DFT results

## V₂FeO₆ (C2/m)
r²SCAN+U results
44 component of the elastic stiffness tensor in Voigt notation: 54.7 GPa
55 component of the elastic stiffness tensor in Voigt notation: 48.6 GPa
66 component of the elastic stiffness tensor in Voigt notation: 50.6 GPa
15 component of the elastic stiffness tensor in Voigt notation: -24.8 GPa
25 component of the elastic stiffness tensor in Voigt notation: -46.2 GPa
35 component of the elastic stiffness tensor in Voigt notation: -53.9 GPa

## SrAsF₅ (Pbcm)
r²SCAN results
vibrational contribution to the free energy at 50 K: 44 meV/atom
vibrational contribution to the free energy at 100 K: 41 meV/atom
vibrational contribution to the free energy at 200 K: 26 meV/atom
vibrational contribution to the free energy at 298 K: 1 meV/atom
vibrational contribution to the free energy at 600 K: -115 meV/atom
vibrational contribution to the free energy at 1000 K: -327 meV/atom

## (010)-oriented Bi₂Si₂O₇ surface (C2/m), Bi-terminated, with 2 O beneath, from the bulk band edges
r²SCAN results
conduction band minimum below the vacuum level: 2.81 eV

## AlSb–AlGaSb (Al content 31.25%) heterointerface on GaSb(001)
HSE06 + SOC results
conduction band lineup (Al₀.₃₁₂₅Ga₀.₆₈₇₅Sb measured from AlSb): -0.163 eV
valence band lineup (AlSb measured from Al₀.₃₁₂₅Ga₀.₆₈₇₅Sb): -0.309 eV
calculated E_g(AlSb): 1.456 eV
calculated E_g(Al₀.₃₁₂₅Ga₀.₆₈₇₅Sb): 0.984 eV

## MgCdTe2 (I-42d), Li on Cd's site, in the growth that favours it most
r²SCAN+rVV10 with HSE06 band edges results
remark: further charges may be stable
formation energy in the +1 charge state with the Fermi level at the valence band maximum: 1.29 eV
formation energy in the 0 charge state with the Fermi level at the valence band maximum: 1.05 eV
formation energy in the -1 charge state with the Fermi level at the valence band maximum: 1.42 eV

## (100)-oriented MgBiY₃Se₃ surface (Pm3̄m)
r²SCAN+rVV10 results
γ_surf: 0.50 J/m^2

## Pt₅Pd₅Ti₂ (C2/m)
r²SCAN results
E_form: -0.60 eV per atom

## Mn₃Ta₂Ti (P4/mmm)
PET-OMat-S (machine-learned potential) results
bulk elastic modulus: 205 GPa